Computed values

compound  symmetry  functional  remark  result
Hf4FeCuP2  Pm  DFT-r2SCAN  -  unit-cell volume 131.3 Å³; number of formula units Z 1
GeZrO3  Amm2  MACE-MPA-0 (machine-learned potential)  -  conventional cell volume (Z = 2) 147.7 Å³
Ca2LaY  P4mm  DFT-r2SCAN  -  unit-cell volume 157.5 Å³; number of atoms in the cell 4
BaSi2  P6/mmm  revTPSS  -  volume of the conventional unit cell 73.21 Å³; number of atoms in the cell 3
Rb2Pd3PtSe6  P-3m1  r2SCAN+rVV10  -  cell volume (12 atoms) 316.4 Å³
CrZrO4  C2/c  r2SCAN+U  -  unit-cell volume (24 atoms) 246.0 Å³; volume per atom 10.25 Å³
Sm2O3  C2/m  RPBE  -  unit cell volume 470.4 Å³; number of formula units Z 6
Rh3Pd3In2Si  P-62m  DFT-r2SCAN  -  cell volume 139.0 Å³; number of formula units Z 1
MnCN2  R-3m  r2SCAN+rVV10  -  volume of the conventional unit cell (hexagonal axes, 12 atoms) 134.9 Å³
MgCd5S3Te3  P3m1  MACE-MPA-0 (machine-learned potential)  -  unit-cell volume 373.2 Å³; number of formula units Z 1
CuVS2  P-3m1  AM05  not the ground state; doubtful  unit-cell volume 55.44 Å³; number of atoms in the cell 4; volume per atom 13.86 Å³
BeS  P-3m1  optB86b-vdW  -  volume of the conventional unit cell (Z = 2) 62.92 Å³
Be2B3P7O24  C222  r2SCAN+rVV10  -  unit cell volume (144 atoms) 1981 Å³; volume per atom 13.76 Å³
ordered Hf0.5Zr0.5Ta2MoC3  Pm  MACE-MPA-0 (machine-learned potential)  -  cell volume 174.7 Å³; number of atoms in the cell 14
CrI2·2H2O  C2/m  r2SCAN+U+rVV10  -  unit cell volume (Z = 2) 304.4 Å³
CdMnTe2  P-3m1  MACE-MPA-0 (machine-learned potential)  -  unit cell volume (Z = 1) 108.4 Å³; volume per atom 27.11 Å³
ordered CsK0.5Rb0.5Se0.25S0.75  Fmm2  GAM  -  cell volume V (48 atoms) 2142 Å³
Ba3Tl2O5Se  P4/mmm  SevenNet-0 (machine-learned potential)  -  unit cell volume (Z = 1) 235.5 Å³
MgSc2SiN4  I-42m  r2SCAN+D3(BJ)-ATM  -  volume of the conventional unit cell 199.6 Å³; number of formula units Z 2
AlTaO4  C2/m  SevenNet-0 (machine-learned potential)  -  cell volume V (Z = 4) 290.4 Å³
Fe3Pt6MnNi2  C2/m  HSE12s  not the ground state  volume of the unit cell 352.1 Å³; number of atoms in the cell 24; volume per atom 14.67 Å³
purple plague (AuAl2)  Fm-3m  DFT (LDA)  -  conventional cell volume 212.0 Å³; number of formula units Z 4; volume per atom 17.66 Å³
GdScSb  P4/nmm  DFT-PBEsol  -  unit-cell volume 151.8 Å³; number of formula units Z 2; volume per atom 25.30 Å³
LaPdRh3Hg  R3m  DFT-r2SCAN  -  unit cell volume (hexagonal axes) 325.9 Å³; number of formula units Z 3